Simulation summary

Sc2CO (space group R-3m) by r2SCAN → phonon free energy at 50 K 66 meV atom⁻¹, phonon free energy at 100 K 66 meV atom⁻¹, phonon free energy at 200 K 59 meV atom⁻¹, phonon free energy at 298 K 46 meV atom⁻¹, phonon free energy at 600 K -32 meV atom⁻¹, phonon free energy at 1000 K -192 meV atom⁻¹